Computed values

Task: estimate the r2SCAN+U result for a neutral strontium vacancy defect in triclinic V4SrO10 (P-1) (Sr-rich conditions).
Answer: change of net moment -2 μB

Q: What does r2SCAN+rVV10 give for rhombohedral RuTh2Se (R-3m)?
A: The calculated band gap is 0.00 eV.

Task: estimate the r2SCAN+rVV10 with HSE06 band edges result for chlorine at the sulfur position in hexagonal GaS (P-6m2) (crystallographic position 2i, (x, y, z) = (2/3, 1/3, 0.15)).
Answer: transition level above valence band (+1/0) 1.61 eV, transition level below conduction band (+1/0) 0.78 eV, transition level above valence band (0/-1) 1.69 eV and transition level below conduction band (0/-1) 0.70 eV

Task: estimate the r2SCAN+rVV10 with HSE06 band edges result for a P-421m barium trisulfide (101)/I-42d copper gallium diselenide (101) stack.
Answer: valence offset (film less substrate) -0.521 eV and conduction offset (film less substrate) 0.567 eV

Task: estimate the r2SCAN+rVV10 result for monoclinic C14H12CuN6NiO2 (C2/c).
Answer: quadrupole coupling size (Ni) 19.1 MHz, highest NQR line (Ni) 9.57 MHz, field gradient Vzz (O) -13.2 ×10²¹ V/m², field gradient's asymmetry (O) 0.86, quadrupole coupling size (O) 8.16 MHz and highest NQR line (O) 2.21 MHz

Q: What does r²SCAN give for orthorhombic TaAlO4 (Pnc2) (temperature: 600 K)?
A: The lattice thermal conductivity is 4.0 W/(m K), the isotopically pure lattice thermal conductivity is 4.0 W/(m K), the lattice thermal conductivity in 100 nm grains is 3.2 W/(m K), the lattice thermal diffusivity is 1.1 mm²/s, the isochoric heat capacity is 3.70 MJ/(m³ K) and the heat capacity weighted anharmonic linewidth percent of frequency is 4.5.

Q: What does r2SCAN+SOC give for conduction-band electrons in defect chalcopyrite Al2ZnSe4?
A: The Seebeck coefficient at 600 K (doping 1e+18 per cm³) is -397 μV/K, the Seebeck coefficient at 600 K (doping 1e+19 per cm³) is -209 μV/K and the Seebeck coefficient at 600 K (doping 1e+20 per cm³) is -90 μV/K.

Q: What does r²SCAN give for tetragonal WY2O6 (P42/mnm)?
A: The bulk over shear modulus is 2.42, the longitudinal sound speed is 6.61 km/s, the transverse sound speed is 3.41 km/s, the mean sound speed is 3.82 km/s, the Debye temperature is 477 K and the minimum lattice thermal conductivity is 1.3 W/(m K).